Computed values

When BaZn$_{2}$Si$_{2}$O$_{7}$ (#63) is calculated with r2SCAN, the relative change in cell parameter a (%) for a relative volume change of 1% is 0.08, the per cent change in b-axis length for a unit-cell volume change of 1 per cent is 0.82 and the percent expansion of the c axis for 1% volume expansion is 0.10.
We ran RPA@r²SCAN on titanium monotelluride (TiTe) (#187) and found that its E$_{form}$ is -0.74 eV/atom.
We ran r2SCAN on the B20-type manganese monogermanide(111) surface (terminated by Mn over 3 Ge) and found that its WF is 4.14 eV.
We ran PET-MAD-S 1.6 (machine-learned potential) on Ga3AlBP5 (R3m) and found that its atomic volume is 18.5 A^3/atom.
We ran r²SCAN+U on Cu3Fe(PO4)4 (Pm) and found that its E_above_hull is 76 meV atom⁻¹ and its mass per unit volume is 3.50 g cm⁻³.
We ran r2SCAN on the Er$_{5}$Au$_{2}$Sb(101) surface (#140) (terminated by Er over Er and Er) and found that its WF is 3.08 eV.
When NaPuWO$_{4}$(SeO$_{4}$) (#82) is calculated with r²SCAN+U, the calculated E$_{g}$^dir is 1.39 eV and the calculated E$_{g}$ (with SOC) is 1.23 eV.
When TiP$_{2}$Se$_{6}$ (#146) (temperature: 300 K) is calculated with r²SCAN+rVV10, the ω at 50% κ$_{ph}$ accumulation is 36 cm^-1 and the ω at 90% κ$_{ph}$ accumulation is 87 cm^-1.